Simulation summary

PBEsol+DMFT at 600 K with a fixed double counting, paramagnetic predicts that LaCo (space group R-3m) (double counting: fixed, kelvin: 600) has an energy gap from paramagnetic DMFT of 0.0 eV, a DMFT mass enhancement 1/Z of 1.5, a DMFT Sommerfeld coefficient C_el/T per formula unit of 13.4 mJ/(mol K²), a DMFT long-time local moment along one axis in the paramagnetic state, maximum over sites of 0.4 Bohr magnetons and a maximum DMFT instantaneous local moment √⟨m_z²⟩ of 1.51 Bohr magnetons.
PBEsol+DMFT at 600 K with a fixed double counting, paramagnetic predicts that MnCu4Sn (space group F-43m) has an energy gap from paramagnetic DMFT of 0.0 eV, a maximum DMFT instantaneous local moment √⟨m_z²⟩ of 3.87 Bohr magnetons and a DMFT long-time local moment along one axis in the paramagnetic state, maximum over sites of 3.8 Bohr magnetons.